Simulation summary

| Crystal | Space group | Method | Result |
|---|---|---|---|
| C3 Hf4 N4 Zr3 | I4mm | DFT (PBE) | cell volume V (Z = 2) 343.7 Å³ |
| Ni1 Si1 Zr1 | P4/nmm | DFT-LDA | unit cell volume (Z = 2) 86.83 Å³ |
| Bi1 Ca4 N2 Sb1 Zn2 | P4/mmm | MACE-MPA-0 (machine-learned potential) | unit-cell volume 210.1 Å³; number of atoms in the cell 10 |
| Cd1 N1 Zr2 | Cmcm | r2SCAN meta-GGA | unit-cell volume 272.3 Å³; number of formula units Z 4 |
| Hf3ZrO8 | C2/m | PET-OMat-S (machine-learned potential) | conventional cell volume 307.0 Å³; number of atoms in the cell 24; volume per atom 12.79 Å³ |
| Cr5 In1 Se8 | F-43m | r2SCAN meta-GGA | cell volume V 1242 Å³; number of atoms in the cell 56 |
| ZrTiAs | I4/mmm | SCAN+rVV10 | volume of the unit cell 210.3 Å³; number of formula units Z 4 |
| Al1 B1 N2 | Amm2 | rVV10 | cell volume 269.2 Å³; number of atoms in the cell 24 |
| HgRhF6 | R-3 | r²SCAN+rVV10 | unit cell volume (hexagonal axes, Z = 3) 323.2 Å³ |
| CoNi2AgN | P4/mmm | r2SCAN meta-GGA | volume of the conventional unit cell 55.35 Å³; number of atoms in the cell 5 |
| enargite Cu3AsS4 | - | MACE-MPA-0 (machine-learned potential) | unit-cell volume 297.0 Å³; number of formula units Z 2; volume per atom 18.56 Å³ |
| Cr3Si-type Ta3Pt | - | r2SCAN meta-GGA | conventional cell volume (8 atoms) 138.1 Å³ |
| Al1 F2 H4 Lu1 | I4/mmm | r2SCAN meta-GGA | volume of the conventional unit cell 220.1 Å³; number of atoms in the cell 16 |
| Na3ScBr6 | P21/c | r2SCAN meta-GGA | volume of the conventional unit cell (20 atoms) 560.0 Å³ |
| Cd4 S1 Se2 Te1 | Pmm2 | r2SCAN meta-GGA | unit cell volume 235.4 Å³; number of formula units Z 1 |
| Ge1 Hf1 O8 Pb1 Si1 | P-1 | PET-MAD-S 1.6 (machine-learned potential) | conventional cell volume (Z = 1) 130.0 Å³ |
| Cu1 Ir1 Ni2 | P4/mmm | PET-OMat-S (machine-learned potential) | cell volume 48.23 Å³; number of formula units Z 1 |
| N1 Si1 | Cmc21 | DFT (PBE) | conventional cell volume 205.9 Å³; number of formula units Z 8 |
| Co2 Ni1 | Pnma | r2SCAN meta-GGA | conventional cell volume (12 atoms) 127.7 Å³; volume per atom 10.64 Å³ |
| Bi1 K1 Mg1 | P4/nmm | r²SCAN+rVV10 | volume of the unit cell (6 atoms) 197.9 Å³ |
| Hf2In2C | P63/mmc | r2SCAN meta-GGA | unit cell volume (10 atoms) 194.5 Å³; volume per atom 19.45 Å³ |
| Be1 Hg3 S4 | R3m | DFT (PBEsol) | volume of the conventional unit cell (hexagonal axes) 539.2 Å³; number of formula units Z 3 |
| Ga11Se16 | P-4m2 | r2SCAN meta-GGA | conventional cell volume (27 atoms) 613.2 Å³ |
| SnSi3CGe3 | Cm | SevenNet-0 (machine-learned potential) | unit cell volume (16 atoms) 323.9 Å³ |
| Ag2 Ce1 N2 | P-3m1 | MACE-MPA-0 (machine-learned potential) | unit-cell volume (Z = 1) 78.76 Å³; volume per atom 15.75 Å³ |
| C1 Lu1 N1 Zr1 | P4/mmm | r2SCAN meta-GGA | unit cell volume 52.76 Å³; number of atoms in the cell 4 |
| Co1 Rh4 Ti5 | P4/mmm | DFT (PBEsol) | unit cell volume (10 atoms) 141.1 Å³ |
| Ni3 O6 Te1 | R3 | MS2 | cell volume V (hexagonal axes, 30 atoms) 309.6 Å³ |
| CuZn2Al | I4/mmm | PET-OMAD-S (machine-learned potential) | unit-cell volume 108.0 Å³; number of formula units Z 2; volume per atom 13.50 Å³ |
| GaPSSe3 | P1 | DFT (PBEsol) | volume of the unit cell 147.5 Å³; number of atoms in the cell 6 |
| ordered Sn0.125Ge0.875 | P3m1 | SevenNet-0 (machine-learned potential) | conventional cell volume 202.8 Å³; number of atoms in the cell 8 |
| Ca1 F8 Hg1 Na2 | P2/m | r2SCAN meta-GGA | volume of the unit cell (12 atoms) 158.8 Å³ |